Simulation summary

Cu2BeGeSe4 (I-42m, no. 121); r²SCAN; unit cell volume (Z = 2): 324.8 Å³
MoAs2 (P-6m2, no. 187); r²SCAN; unit cell volume (Z = 1): 57.08 Å³
MoCu2 (I4/mmm, no. 139); HSE; unit cell volume: 78.04 Å³; number of atoms in the cell: 6
Mg3MnNi2 (Fd-3m, no. 227); GGA-PBE; unit cell volume (Z = 16): 1500 Å³
MnRh2Cd4 (P4/mmm, no. 123); MACE-MPA-0 (machine-learned potential); unit cell volume: 134.1 Å³; number of formula units Z: 1
LaCo4C (P6/mmm, no. 191); GGA-PBE; unit cell volume (12 atoms): 151.8 Å³; volume per atom: 12.65 Å³
Ni5Au (Cmmm, no. 65); SevenNet-0 (machine-learned potential); unit cell volume (12 atoms): 144.1 Å³
1T''-VTe2; BEEF-vdW; unit cell volume (Z = 6): 462.8 Å³; volume per atom: 25.71 Å³
NaBaAgSnSe4 (I-4, no. 82); HSE; unit cell volume: 470.3 Å³; number of formula units Z: 2
CaSc4Sb5 (Immm); r²SCAN+rVV10; unit cell volume (20 atoms): 526.4 Å³
CuAuIn (Imma, no. 74); GGA-PBEsol; unit cell volume (12 atoms): 223.3 Å³
CoNiSnSi (P4mm); GGA-PBE; unit cell volume: 57.63 Å³; number of formula units Z: 1
ZrN (P63/mmc); GGA-PBEsol; unit cell volume (4 atoms): 49.05 Å³
Fe2OF4·4H2O (C2/m, no. 12); r²SCAN+U+rVV10; unit cell volume: 323.4 Å³; number of formula units Z: 2
SrZn3O4 (R-3m, no. 166); SevenNet-l3i5+D3(BJ) (machine-learned potential); unit cell volume (hexagonal axes, Z = 3): 273.1 Å³
MnFe5Al4 (P4/mmm, no. 123); MACE-MPA-0 (machine-learned potential); unit cell volume (Z = 1): 115.3 Å³; volume per atom: 11.53 Å³
ZrSn2O6 (P-31m); rigid-ion Morse (force field); unit cell volume (9 atoms): 108.7 Å³
Pt4Mg5Ga (C2/m); r²SCAN; unit cell volume: 359.8 Å³; number of atoms in the cell: 20
stannite Cu2HgGeTe4 (I-42m, no. 121); r²SCAN; unit cell volume (Z = 2): 458.1 Å³
LaPd3Ni2 (P6/mmm, no. 191); GGA-PBEsol; unit cell volume (Z = 1): 97.67 Å³
ordered Hf0.5Ti0.5Pd2 (Cmmm, no. 65); PET-OMat-S (machine-learned potential); unit cell volume (12 atoms): 196.7 Å³
K2CdFeCl6 (P-1, no. 2); r²SCAN+U+rVV10; unit cell volume: 248.4 Å³; number of formula units Z: 1
FeCoNi3 (Cm, no. 8); MEAM (force field); unit cell volume (Z = 2): 111.7 Å³
marcasite-type OsAs2; MS2; unit cell volume (6 atoms): 99.60 Å³